Computed values

## Pd13S2 [No. 2]
r2SCAN+rVV10 results
unit cell volume: 227.1 Å³
number of atoms in the cell: 15

## CsKNaSb [R3m]
r2SCANh results
unit cell volume (hexagonal axes, 12 atoms): 466.4 Å³

## Li2HfN2 [No. 164]
DFT-r2SCAN results
unit cell volume: 49.40 Å³
number of atoms in the cell: 5

## PbGe4S2Se3 [R3m]
DFT-HSE06 results
unit cell volume (hexagonal axes, 30 atoms): 704.0 Å³
volume per atom: 23.47 Å³

## TaPd2Cu [No. 139]
EAM (force field) results
remark: doubtful: it relaxed to a cell whose proportions differ from the given one's by over 8%
unit cell volume (8 atoms): 118.2 Å³
volume per atom: 14.77 Å³

## BeZn5S4Te2 [No. 156]
DFT-r2SCAN results
unit cell volume: 257.6 Å³
number of formula units Z: 1

## CaCuGe2 [No. 63]
DFT-r2SCAN results
unit cell volume: 304.8 Å³
number of atoms in the cell: 16

## TiCoPtAl [No. 119]
r2SCAN+rVV10 results
unit cell volume: 107.6 Å³
number of formula units Z: 2